{"compound": "La2AgGa", "space_group": "Fm-3m", "system": "on the lattice of La2AgSi", "method": "SG4", "elastic constant C44 [GPa]": 30.99, "Hill-averaged Poisson ratio": 0.390, "speed of sound (longitudinal, polycrystalline) [km/s]": 3.360, "polycrystalline shear wave velocity [km/s]": 1.427, "Debye temperature (elastic) [K]": 163.6}
{"compound": "Sc4AlC2Sb", "space_group": "P-6m2", "method": "MACE-MPA-0 (machine-learned potential)", "elastic constant C44 [GPa]": 40.37, "Hill-averaged Poisson ratio": 0.249, "speed of sound (longitudinal, polycrystalline) [km/s]": 5.836, "polycrystalline shear wave velocity [km/s]": 3.373, "Debye temperature (elastic) [K]": 426.3}
{"compound": "ordered HfSnS2.5Se1.5", "space_group": "P3m1", "method": "PET-OMat-S+D3(BJ) (machine-learned potential)", "elastic constant C44 [GPa]": 10.82, "Hill-averaged Poisson ratio": 0.257}
{"compound": "Mn2OSe", "space_group": "I-42d", "method": "PET-OMat-S (machine-learned potential)", "remark": "not the ground state", "elastic constant C44 [GPa]": 32.26, "Hill-averaged Poisson ratio": 0.401, "speed of sound (longitudinal, polycrystalline) [km/s]": 4.557, "polycrystalline shear wave velocity [km/s]": 1.851, "Debye temperature (elastic) [K]": 231.8}
{"compound": "BaTiP2", "space_group": "R-3m", "method": "PET-OMat-S (machine-learned potential)", "elastic constant C44 [GPa]": 54.57, "Hill-averaged Poisson ratio": 0.264, "speed of sound (longitudinal, polycrystalline) [km/s]": 5.212, "polycrystalline shear wave velocity [km/s]": 2.950, "Debye temperature (elastic) [K]": 343.5}
{"compound": "ordered Ga0.2Al0.8P0.6As0.4", "space_group": "R3m", "method": "MACE-MPA-0 (machine-learned potential)", "elastic constant C44 [GPa]": 35.86, "Hill-averaged Poisson ratio": 0.298, "theoretical Vickers hardness (Hv, empirical model) [GPa]": 6.137, "speed of sound (longitudinal, polycrystalline) [km/s]": 6.625, "polycrystalline shear wave velocity [km/s]": 3.557, "Debye temperature (elastic) [K]": 423.7}
{"compound": "WVSi2", "space_group": "P-6m2", "method": "PET-OMAD-S (machine-learned potential)", "elastic constant C44 [GPa]": 198.8, "Hill-averaged Poisson ratio": 0.347}
{"compound": "RhCoZnAl", "space_group": "F-43m", "method": "PBEsol", "elastic constant C44 [GPa]": 122.5, "Hill-averaged Poisson ratio": 0.291, "speed of sound (longitudinal, polycrystalline) [km/s]": 6.169, "polycrystalline shear wave velocity [km/s]": 3.350, "Debye temperature (elastic) [K]": 482.2}